Calculated properties

[rMS-RPBEl] CaAuZn2Sn (I4mm): cell volume (Z = 2) = 218.5 Å³, volume per atom = 21.85 Å³
[r2SCAN+U] Sr₃NiO₄ (No. 71): unit-cell volume (Z = 2) = 238.4 Å³
[PBEsol] Co₂PdNi₂ (No. 139): unit cell volume = 113.5 Å³, number of formula units Z = 2, volume per atom = 11.35 Å³
[vdW-DF3-opt2] SrMgAg (P4/nmm): unit cell volume = 167.2 Å³, number of formula units Z = 2
[rev-vdW-DF2] La₂AgAl₇ (No. 115): unit cell volume = 210.1 Å³, number of atoms in the cell = 10
[r2SCAN+U] Fe₃VO₆ (No. 33): unit-cell volume = 429.2 Å³, number of atoms in the cell = 40
[HSE06] ZrTiGe₂O₈ (No. 71): unit cell volume = 250.4 Å³, number of formula units Z = 2, volume per atom = 10.43 Å³
[r2SCAN+rVV10] Hg₇Cd₈RuSe₈S₈ (No. 1): unit cell volume = 841.6 Å³, number of formula units Z = 1, volume per atom = 26.30 Å³
[r2SCAN+rVV10] LiSr2ReN4 (P21/m): cell volume = 235.0 Å³, number of formula units Z = 2
[r²SCAN] MnAu₄Zn₃ (No. 123) (remark: not the ground state): cell volume V (Z = 1) = 127.0 Å³
[PET-OMat-S (machine-learned potential)] orthorhombic perovskite BaTiO₃: unit cell volume (Z = 2) = 135.9 Å³
[r²SCAN] Pb₂Si₅C (No. 35): volume of the unit cell (Z = 2) = 344.1 Å³, volume per atom = 21.51 Å³
[rev-vdW-DF2] MoAs (No. 187): cell volume V (2 atoms) = 32.44 Å³
[r2SCAN+D3(BJ)] Zr₅In (No. 65): cell volume V (12 atoms) = 268.3 Å³, volume per atom = 22.36 Å³
[PET-OMat-S (machine-learned potential)] BaAlZn₂Ga₂ (No. 164): unit cell volume (6 atoms) = 134.3 Å³
[PET-MAD-S 1.6+D3(BJ) (machine-learned potential)] SiI₃At (No. 31): conventional cell volume (10 atoms) = 432.6 Å³